Computed values

Calculations on Ag3CuIn2 (Pm) with PBEsol yield a min. optical phonon freq. at Γ (imag. as negative) of 60.31 cm⁻¹. With optPBE-vdW, we obtain for 4H-Ge (P63/mmc) (+3.6% biaxial strain in the (11-20) plane) a min. optical phonon freq. at Γ (imag. as negative) of 46.16 cm⁻¹. Calculations on magnesium scandium selenide (MgSc2Se4) (I-42m) with GAM yield a min. optical phonon freq. at Γ (imag. as negative) of 66.73 cm⁻¹, a mean high-frequency relative permittivity of 5.178, an isotropically averaged refractive index n(λ → ∞) of 2.276 and an extraordinary minus ordinary refractive index of -0.163. With SevenNet-l3i5 (machine-learned potential), we obtain for Mn2Mo (C2/m) a min. optical phonon freq. at Γ (imag. as negative) of 73.55 cm⁻¹. Calculations on GeLi2MoN4 (I-4) (biaxially strained by +2% in the (001) plane) with PET-OMAD-S (machine-learned potential) yield a min. optical phonon freq. at Γ (imag. as negative) of 241.5 cm⁻¹. Calculations on Cu3Au-type Ir3Nb with PET-MAD-S 1.6 (machine-learned potential) yield a min. optical phonon freq. at Γ (imag. as negative) of 126.3 cm⁻¹. Calculations on Bi3CdN (Pm-3m) with optB88-vdW yield a min. optical phonon freq. at Γ (imag. as negative) of -144.9 cm⁻¹. Calculations on ordered InSe0.75S0.25 (R3m) (external pressure of 1.5 GPa) with HSE06+D3(BJ) yield a min. optical phonon freq. at Γ (imag. as negative) of 28.22 cm⁻¹. Calculations on ordered HgS0.25Se0.75 (R3m) with MACE-MPA-0 (machine-learned potential) yield a min. optical phonon freq. at Γ (imag. as negative) of 18.74 cm⁻¹. Calculations on CoRuAu2 (I-4m2) (on the lattice of RuRhAu2) with PBEsol yield a min. optical phonon freq. at Γ (imag. as negative) of 88.70 cm⁻¹. Calculations on C10H6O6 (C2/c) with r2SCAN+D3(BJ) yield a min. optical phonon freq. at Γ (imag. as negative) of 51.50 cm⁻¹. Calculations on CdK2S4Sn (C2) with HSE06 yield a min. optical phonon freq. at Γ (imag. as negative) of 61.16 cm⁻¹. With r2SCAN, we obtain for HgSe4SiTl2 (I-42m) (biaxially strained by +3% in the (100) plane) a min. optical phonon freq. at Γ (imag. as negative) of 16.83 cm⁻¹. Calculations on Ba6Ca3MgSr2 (Imm2) with PBEsol yield a min. optical phonon freq. at Γ (imag. as negative) of 25.83 cm⁻¹. Calculations on CuGeTi2 (P4/mmm) (biaxially strained by +1% in the (001) plane) with optB88-vdW yield a min. optical phonon freq. at Γ (imag. as negative) of 99.30 cm⁻¹. With EAM (force field), we obtain for CoCuMo (P4/nmm) a min. optical phonon freq. at Γ (imag. as negative) of 111.6 cm⁻¹.